r2SCAN gives hexagonal Sc3BN4 (P-6m2) a cell volume V (8 atoms) of 99.88 Å³.
r2SCAN predicts that tetragonal ordered Hf0.75Zr0.25Pt3 (P4/mmm) has a cell volume V of 258.1 Å³ and a number of atoms in the cell of 16.
PBE gives triclinic Te5Se (P1) a cell volume V of 203.2 Å³, a number of formula units Z of 1 and a volume per atom of 33.87 Å³.
r2SCAN predicts that hexagonal ZnNb4S8 (P63/mmc) has a cell volume V of 484.1 Å³ and a number of formula units Z of 2.
MACE-MPA-0 (machine-learned potential) gives fresnoite (Ba2TiSi2O8) a cell volume V of 396.8 Å³, a number of formula units Z of 2 and a volume per atom of 15.26 Å³.
r2SCAN gives tetragonal Zn2MgWO6 (I4/m) a cell volume V (20 atoms) of 215.9 Å³.
B3LYP gives orthorhombic CdB2O4 (Cccm) a cell volume V of 271.9 Å³, a number of atoms in the cell of 28 and a volume per atom of 9.710 Å³.
PBEsol predicts that CaCd2P2 (P-3m1) has a cell volume V (5 atoms) of 108.5 Å³.
r2SCAN predicts that InGaAlSb3 (Cc) has a cell volume V (24 atoms) of 744.4 Å³.
GFN1-xTB (tight binding) gives orthorhombic Pd (Cmcm) a cell volume V (4 atoms) of 65.38 Å³.
EAM (force field) predicts that B11 AgTi has a cell volume V of 70.80 Å³, a number of atoms in the cell of 4 and a volume per atom of 17.70 Å³.
r2SCAN predicts that rhombohedral Pd5Sn (R32) has a cell volume V (hexagonal axes, 18 atoms) of 281.4 Å³ and a volume per atom of 15.63 Å³.
vdW-DF-cx gives monoclinic Pb2HgSeS2 (C2/c) a cell volume V (24 atoms) of 606.3 Å³.
r2SCAN predicts that rhombohedral Li2PdSi2 (R-3m) has a cell volume V (hexagonal axes) of 235.5 Å³ and a number of formula units Z of 3.
TM predicts that tetragonal AuNiSn4 (P4/mmm) has a cell volume V (Z = 1) of 132.2 Å³.
r²SCAN+rVV10 predicts that Sc3AlO6 (R-3) has a cell volume V (hexagonal axes, Z = 6) of 655.2 Å³.
r2SCAN predicts that rhombohedral Sc2NAs (R-3m) has a cell volume V (hexagonal axes, Z = 3) of 185.8 Å³ and a volume per atom of 15.49 Å³.
PBEsol predicts that cubic RuRhAgTi (F-43m) has a cell volume V of 234.0 Å³ and a number of atoms in the cell of 16.
PET-OMat-S (machine-learned potential) predicts that Cr3Ge (Pm-3m) has a cell volume V of 49.72 Å³, a number of atoms in the cell of 4 and a volume per atom of 12.43 Å³.
r2SCAN gives Cs3LaBi2 (Ibam) a cell volume V (Z = 4) of 1364 Å³ and a volume per atom of 56.85 Å³.
r2SCAN predicts that hexagonal RbCdAs (P63/mmc) has a cell volume V (6 atoms) of 193.8 Å³.
r²SCAN+D3(BJ)-ATM gives orthorhombic ordered Nb2Te0.5Se0.5 (Imma) a cell volume V (24 atoms) of 498.9 Å³.
r2SCAN predicts that Ga4Al2O9 (C2/m) has a cell volume V (Z = 4) of 604.8 Å³.
PET-MAD-S 1.6 (machine-learned potential) gives Mo2O3 (R-3c) a cell volume V (hexagonal axes) of 312.3 Å³, a number of atoms in the cell of 30 and a volume per atom of 10.41 Å³.